formula; symmetry; functional; remark; result
Cu3VO6; #15; r2SCAN meta-GGA; the magnetic order is undecided; magnetic moment 0.00 μB/formula unit
KInSiS4; #82; r2SCAN meta-GGA; -; net magnetic moment 0.00 μB per formula unit
Li3FeN2; Ibam; DFT (PBE); -; net magnetic moment 0.00 μB per formula unit
CaCu3O4; #65; r2SCAN meta-GGA; -; magnetic moment 0.00 μB/formula unit
chromium arsenide; #194; r2SCAN meta-GGA; -; magnetic moment 0.00 μB/formula unit
Mg2GaSbN4; #7; r2SCAN+rVV10; -; magnetic moment per formula unit 0.00 μB
MgAg3Sn; #63; r2SCAN+rVV10; -; total magnetic moment 0.00 μB per formula unit
Ta3AsS6; #182; r2SCAN meta-GGA; -; total spin moment 0.00 μB per formula unit
CuZnCl4; #115; r2SCAN meta-GGA; another spin order may be lower; M_tot per f.u. 1.00 μB
MnFe3PtNi; #25; DFT (PBEsol); "doubtful; another spin order may be lower"; magnetic moment per formula unit 5.66 μB
TiIr2Zn; #225; HSE06 hybrid DFT; -; total spin moment per formula unit 0.00 μB
LaAlTeO6; #163; HSE06 hybrid DFT; -; magnetic moment 0.00 μB/formula unit